formula; symmetry; case; theory; result
sodium lanthanum titanate (NaLaTi2O6); #123; -2% (100) biaxial strain; r2SCAN meta-GGA; volume per atom 11 Å³ per atom
ScAg3GeO5; #13; -; r2SCAN meta-GGA; formation energy -1.6 eV atom⁻¹
PtSbTe4; #10; -; r²SCAN+rVV10; "principal component of the electric field gradient at the antimony site 7.58 ×10²¹ V/m²; Sb quadrupolar asymmetry parameter ηQ 0.77; Sb NQCC (absolute value) 99.6 MHz; highest NQR transition frequency for Sb 27.4 MHz"
Ni5MnP; #123; -; r2SCAN meta-GGA; bulk modulus 193 GPa